Simulation summary

r2SCAN predicts that Ga2InCo6Cr3 (Immm) has a mean distance from Ga to its 8 nearest neighbours of 2.464 Å.